{"compound": "ordered Sn0.75Ge0.25SSe", "space_group": "P2/m", "method": "r2SCAN+D3(BJ)", "unit cell volume [Å³]": 287.1, "number of atoms in the cell": 12}
{"compound": "C2NbW2Zr", "space_group": "Pm", "method": "r²SCAN", "unit cell volume (Z = 1) [Å³]": 82.88}
{"compound": "N2OSiTi", "space_group": "Cc", "method": "MS2", "unit cell volume (Z = 4) [Å³]": 281.8, "volume per atom [Å³]": 14.09}
{"compound": "pseudobrookite magnesium dititanate", "method": "PET-OMAD-S (machine-learned potential)", "unit cell volume (32 atoms) [Å³]": 361.5, "volume per atom [Å³]": 11.30}
{"compound": "CMoV2", "space_group": "Cmcm", "method": "r²SCAN", "unit cell volume (16 atoms) [Å³]": 180.5}
{"compound": "sodium bismuth sulfide", "space_group": "R-3m", "method": "SevenNet-0 (machine-learned potential)", "unit cell volume (hexagonal axes, 12 atoms) [Å³]": 293.3}
{"compound": "MoN5Nb4", "space_group": "P-6m2", "method": "HSE06", "unit cell volume [Å³]": 105.0, "number of formula units Z": 1}
{"compound": "AsIr2S2Sb", "space_group": "P21", "method": "PET-MAD-S 1.6 (machine-learned potential)", "unit cell volume [Å³]": 211.6, "number of atoms in the cell": 12}
{"compound": "NbZrSnS6", "space_group": "P3m1", "method": "PBE", "unit cell volume (9 atoms) [Å³]": 193.1, "volume per atom [Å³]": 21.46}
{"compound": "ordered Cd0.125Zn0.875Te", "space_group": "P3m1", "method": "r²SCAN", "unit cell volume [Å³]": 470.7, "number of atoms in the cell": 16}
{"compound": "NbO6Sr2Zr", "space_group": "P4/mmm", "method": "AM05", "unit cell volume [Å³]": 135.9, "number of formula units Z": 1}
{"compound": "monoclinic CaO5Si2", "method": "r2SCAN+D3(BJ)-ATM", "unit cell volume [Å³]": 319.0, "number of formula units Z": 4}
{"compound": "Ca26O54Pb", "space_group": "I4/mmm", "method": "r²SCAN", "unit cell volume [Å³]": 1963, "number of formula units Z": 2}
{"compound": "ScVGe", "space_group": "I4/mmm", "method": "PBEsol", "unit cell volume (Z = 4) [Å³]": 198.5, "volume per atom [Å³]": 16.54}
{"compound": "La6O12Rh", "space_group": "R-3", "method": "r²SCAN", "unit cell volume (hexagonal axes, 57 atoms) [Å³]": 910.3}
{"compound": "AgAlCuMn", "space_group": "F-43m", "method": "r²SCAN", "unit cell volume (Z = 4) [Å³]": 235.1, "volume per atom [Å³]": 14.70}
{"compound": "As4In6PSb", "space_group": "P3m1", "method": "PBE", "unit cell volume (12 atoms) [Å³]": 361.6, "volume per atom [Å³]": 30.14}
{"compound": "AuCu2Mg", "space_group": "I4/mmm", "method": "HSE06", "unit cell volume [Å³]": 118.2, "number of formula units Z": 2}
{"compound": "Ga3GeMo3Si2", "space_group": "C2", "method": "r²SCAN", "unit cell volume (Z = 2) [Å³]": 260.8, "volume per atom [Å³]": 14.49}
{"compound": "In5SnSb3Te", "space_group": "P1", "method": "PET-OMat-S (machine-learned potential)", "unit cell volume [Å³]": 371.7, "number of formula units Z": 1}
{"compound": "BiOY2", "space_group": "P4/nmm", "method": "r²SCAN", "unit cell volume (8 atoms) [Å³]": 178.9}
{"compound": "Cr3W4", "space_group": "R-3m", "method": "SevenNet-0 (machine-learned potential)", "unit cell volume (hexagonal axes) [Å³]": 305.5, "number of atoms in the cell": 21}
{"compound": "ordered In0.5Al0.5Sb", "space_group": "P3m1", "method": "PBEsol", "unit cell volume (4 atoms) [Å³]": 127.4, "volume per atom [Å³]": 31.85}
{"compound": "MoN3V2", "space_group": "R32", "method": "PBEsol", "unit cell volume (hexagonal axes) [Å³]": 160.0, "number of atoms in the cell": 18}